{"formula": "Al5B2N7", "sg": "R3m", "xc": "PBEsol", "unit cell volume (hexagonal axes) [Å³]": 386.5, "number of atoms in the cell": 42, "volume per atom [Å³]": 9.202}
{"formula": "HZO", "sg": "No. 50", "xc": "PBE", "unit cell volume (12 atoms) [Å³]": 135.3}
{"formula": "GeSi2N4", "sg": "No. 6", "xc": "MACE-MPA-0 (machine-learned potential)", "unit cell volume [Å³]": 157.4, "number of formula units Z": 2}
{"formula": "Sc5Fe2In4", "sg": "No. 55", "xc": "PBE", "unit cell volume (22 atoms) [Å³]": 445.5}
{"formula": "Sc4Nb4(PO4)8(SO4)3(SeO4)", "sg": "P1", "xc": "r2SCANh", "unit cell volume (68 atoms) [Å³]": 988.7}
{"formula": "BaAu2GeSe4", "sg": "I222", "xc": "HSE06", "unit cell volume (Z = 2) [Å³]": 461.0}
{"formula": "NiCr2S4", "sg": "Fd-3m", "xc": "r²SCAN", "unit cell volume (56 atoms) [Å³]": 940.2, "volume per atom [Å³]": 16.79}
{"formula": "Ge2S2SeTe", "sg": "No. 6", "xc": "rev-vdW-DF2", "unit cell volume [Å³]": 137.1, "number of atoms in the cell": 6, "volume per atom [Å³]": 22.85}